* TiTa2VC4 (P2/m): r2SCAN ρλ figure of merit along the worst transport axis 21.6 ×10⁻¹⁶ Ω m²
* Ni6Ge2As (P-62m): r2SCAN unscreened Drude plasma energy 3.92 eV, minimum principal-axis bare plasma energy ħω_p,min 3.74 eV, position of the lowest plasmon resonance 19.96 eV, Q_LSP (−ε′/ε″) at 633 nm 0.25, solar-weighted absorptance of an optically thick sample 42 %, daylight transmission at 10 nm thickness 25 %
* CoAl(110) on TaN-ended TaN(11−21) (ε-TaN structure): r2SCAN+rVV10 interfacial work of separation 3.25 J/m2, work of adhesion W_ad (at most 2γ_metal) 3.25 J/m2, equilibrium contact angle 77 deg, metal–substrate distance 2.02 Å
* ordered Ba0.5Sr0.5O (R-3m), Sr vacancy, in the growth limit that most favours this defect: r2SCAN with HSE06 band edges (remark: further charges may be stable) formation energy (E_F = E_g/2) 0.89 eV
* L21 Au2HfIn: PBEsol with spin–orbit coupling rms electron speed at E_F 0.88 ×10⁶ m/s, logarithmic average phonon frequency ω_log 6.3 meV, coupling-weighted RMS phonon energy 8.2 meV, λ⟨ω²⟩ 34 meV², phonon energy ħω where cumulative λ(ω) reaches λ/2 5.8 meV, maximum phonon energy 19 meV
* Na3Sc3RuO8 (R-3m): r2SCAN shortest Ru–O bond length 2.03 Å, shortest Sc–O bond length 2.11 Å, shortest Na–O bond length 2.42 Å
* NiRhBi6 (C2/m): r2SCAN+rVV10 electric field gradient V_zz at Ni -1.02 ×10²¹ V/m², η of the EFG at Ni 0.59, magnitude of C_Q(Ni) 3.99 MHz, highest zero-field quadrupole resonance frequency of the Ni nuclei 2.11 MHz, electric field gradient V_zz at Rh -1.21 ×10²¹ V/m², η of the EFG at Rh 0.53
* PtVO4 (I41md): r2SCAN and HSE06 wavenumber of the most intense infrared band 203 cm^-1, infrared intensity I_IR of the strongest IR-active phonon 1120 km/mol, total infrared absorption intensity 7471 km/mol, highest polar longitudinal optical phonon frequency 771 cm^-1
* YBi(PO4)2 (I-4m2): r2SCAN largest electro-optic tensor element r_ij 2.74 pm/V, maximum electro-optic figure of merit n³r 16.9 pm/V, max. EO figure of merit n³r/ε_r (ε_r parallel to the field) 1.02 pm/V
* MgMn3CrO8 (C2/m): r2SCAN+U hole effective mass m_h* at 27° from the (001) normal 1.1 mₑ, effective mass of holes in the b direction 2.2 mₑ, hole effective mass along a direction 6° from [10−1] 11 mₑ
* Co4NiAl5 (P4/mmm): r2SCAN largest sphere-integrated spin magnetic moment 0.72 μB
* BaZrO3(100) with a NdSb(100) overlayer: r2SCAN+rVV10 (remark: this method failed a lab check: work of separation) interfacial work of separation 0.83 J/m2
* CsFe(SO4)2 (P-3): r2SCAN+U E_hull 0.0 meV atom⁻¹, D_calc 3.43 g cm⁻³
* BaCoRuO5 (P-1): r2SCAN+U magnitude of C_Q(Co) 132 MHz, highest zero-field quadrupole resonance frequency of the Co nuclei 27.8 MHz
* Ru2RhAl3 (P4/mmm): r2SCAN shear modulus 120 GPa, E 305 GPa, transverse contraction ratio 0.27, D_calc 8.07 g cm⁻³, K 220 GPa, elastic anisotropy index Aᵁ 0.05
* BaCu2BSe4 (I-42m): r2SCAN plasma energy ħω_p 2.13 eV, v_F,rms 2.35 ×10⁵ m/s, figure of merit ρ_0λ 28.2 ×10⁻¹⁶ Ω m², ω_p,min 2.03 eV, largest principal plasma frequency 2.18 eV, ρλ product along the best axis 27.1 ×10⁻¹⁶ Ω m²
* Sr2Cu5Ga4 (Fmmm): r2SCAN CIE 1976 lightness 81, CIELAB a* (+ red, − green) 0.00, yellowness (b*) 5, metric chroma C*_ab 5
* K2NiF4-type calcium orthosilicate (I4/mmm): ωB97X calculated direct gap E_g,dir 12.22 eV
* CsIn2PuI6 (P1): r2SCAN+U cesium 5p occupation number per atom 6.0, normalized first moment of the occupied Cs 5p projected density of states about the VBM -8.51 eV, indium 5s occupation number per atom 1.9, normalized first moment of the occupied In 5s projected density of states about the VBM -2.96 eV, indium 5p occupation number per atom 0.9, plutonium 6d occupation number per atom 2.0
* MoCrNi2 (P4/mmm): r2SCAN magnetic polarization J 0.39 T, spin polarization P at the Fermi energy -44 %
* ScZn11Ge (C2/m): r2SCAN heat of formation -0.1 eV atom⁻¹
* Rh2CuSn2 (Pmma): r2SCAN elastic modulus c11 253 GPa, elastic modulus c12 102 GPa, elastic modulus c13 102 GPa, elastic modulus c22 233 GPa, elastic modulus c23 121 GPa, elastic modulus c33 269 GPa
* ordered Cr3Ga0.5Al0.5 (Pm-3): r2SCAN B_0 90 GPa
* CaCu2Sb2 (P4/nmm): r2SCAN mean net atomic charge of Ca from Bader analysis 1.45 e, mean net atomic charge of Cu from Bader analysis -0.15 e, mean net atomic charge of Sb from Bader analysis -0.58 e